Simulation summary

Task: estimate the r²SCAN result for In2SiO in I-42d.
Answer: ΔEf -0.49 eV per atom

Q: What does PET-OMat-S (machine-learned potential) give for Mo₇Ta in R3̄m, no. 166?
A: The ΔEf is -0.06 eV per atom.

Task: estimate the r²SCAN result for PbAgTm in P6̄2m, no. 189.
Answer: ΔEf -0.44 eV per atom

Q: What does r²SCAN give for titanium dioxide-B (spin-paired calculation)?
A: The ΔEf is -3.33 eV per atom.
In the lab, TiO2 (TiO2 type) shows a formation enthalpy of -945 kJ/mol.

Task: estimate the r²SCAN+rVV10 result for PdBaBr₅ in C2/c, no. 15.
Answer: ΔEf -1.27 eV per atom

Task: estimate the r²SCAN result for Zn4BeO5 in I-4.
Answer: ΔEf -1.87 eV per atom

Task: estimate the r²SCAN result for Cu₂RuSc₃ in Cmmm, no. 65.
Answer: ΔEf -0.41 eV per atom

Q: What does r²SCAN give for Fe11Si5 in Pm-3m?
A: The ΔEf is -0.17 eV per atom.

Task: estimate the r²SCAN result for ZnMn₂CrN in P4/mmm, no. 123.
Answer: ΔEf -0.35 eV per atom

Q: What does r²SCAN give for AcTl₂Na₃O₆ in C2/m, no. 12?
A: The ΔEf is -1.67 eV per atom.

Task: estimate the PBEsol result for Sc₂GeMoO₈ in I4̄, no. 82.
Answer: ΔEf -2.63 eV per atom

Task: estimate the r²SCAN+rVV10 result for SnRa₂Te₂S₂ in P2₁/m, no. 11.
Answer: ΔEf -1.49 eV per atom

Q: What does r²SCAN give for Sr4ON2 in Pnma?
A: The ΔEf is -1.22 eV per atom.

Q: What does r²SCAN give for silver indium selenide (AgInSe₂) in R3m, no. 160?
A: The ΔEf is -0.45 eV per atom.
In experiments on AgInSe2 (I-42d), the formation enthalpy is -241.8 kJ/mol, or -0.6265 eV/atom.

Task: estimate the r²SCAN result for VCu₂S₄ in P4̄2m, no. 111 (remark: doubtful: it includes the strain energy of another functional's geometry).
Answer: ΔEf -0.63 eV per atom

Task: estimate the r²SCAN+rVV10 result for ZrSc₂Cs₂Te₆ in C2/m, no. 12.
Answer: ΔEf -1.38 eV per atom

Q: What does r²SCAN+rVV10 give for Ru₂Rb₄OCl₁₀ in I4/mmm, no. 139?
A: The ΔEf is -1.62 eV per atom.

Q: What does vdW-DF3-opt2 give for Cd2SeTe in P4/nmm (remark: doubtful: it includes the strain energy of another functional's geometry)?
A: The ΔEf is -0.38 eV per atom.

Task: estimate the HSE06+D3 result for zinc-blende beryllium selenide.
Answer: ΔEf -0.93 eV per atom

Q: What does TPSS give for La₃Sb₂Te in P3̄m1, no. 164 (remark: doubtful: it includes the strain energy of another functional's geometry)?
A: The ΔEf is -1.45 eV per atom.

Q: What does HSE06 give for ZnAgSr₂ in Amm2, no. 38?
A: The ΔEf is -0.22 eV per atom.

Q: What does HSE06 give for tin diselenide (SnSe₂) in Pa3̄, no. 205 (remark: doubtful: it includes the strain energy of another functional's geometry)?
A: The ΔEf is -0.20 eV per atom.
When SnSe2 (P-3m1) is measured, the formation enthalpy is -124.7 kJ/mol (298 K).

Task: estimate the TM result for AlCo₃Rh₃Ta in Amm2, no. 38 (remark: doubtful: it includes the strain energy of another functional's geometry).
Answer: ΔEf -0.27 eV per atom

Q: What does r²SCAN give for PdZn₂Tl₃F₉ in P3̄m1, no. 164?
A: The ΔEf is -2.12 eV per atom.

Task: estimate the r²SCAN result for BiLaBaO₄ in Imma, no. 74.
Answer: ΔEf -2.55 eV per atom

Task: estimate the r²SCAN result for Al₂SrSiO₃N₂ in P2₁2₁2₁, no. 19.
Answer: ΔEf -2.55 eV per atom

Q: What does SG4 give for Sn2Ge3Si3 in Cmm2?
A: The ΔEf is 0.08 eV per atom.

Task: estimate the r²SCAN result for Al₇Cu₅Sr in Imm2, no. 44.
Answer: ΔEf -0.27 eV per atom

Task: estimate the MS-B86bl result for Ga₄Pb₃CdO₁₀ in P1, no. 1 (remark: doubtful: it includes the strain energy of another functional's geometry).
Answer: ΔEf -1.31 eV per atom

Q: What does HSE06+D3(BJ) give for C₇H₃F₂As in P2₁/m, no. 11?
A: The ΔEf is -0.07 eV per atom.

Q: What does r²SCAN give for Ga₂In₅Ag in Cmcm, no. 63?
A: The ΔEf is 0.05 eV per atom.

Q: What does optB86b-vdW give for D019 WIr3 in P63/mmc?
A: The ΔEf is -0.35 eV per atom.